Simulation summary

- Tb2Sn2O7 (Fd-3m), at 600 K: r²SCAN median free path (heat carriers) 21 nm, median speed (heat carriers) 3.3 km/s, median lifetime (heat carriers) 5.6 ps
- Sr17Ta10S42 (P1): r2SCAN+rVV10 energy of formation -1.81 eV/atom
- ordered MgCo<sub>5</sub>As<sub>1.5</sub>P<sub>0.5</sub> (C2, no. 5): r²SCAN (remark: doubtful: it relaxed to a cell whose proportions differ from the given one's by over 8%) energy of formation -0.09 eV/atom
- cesium trichlorotitanate(III) (C2/m, no. 12): r2SCAN+U+rVV10 (remark: may be too low, without LO-TO splitting) highest phonon frequency 319 cm-1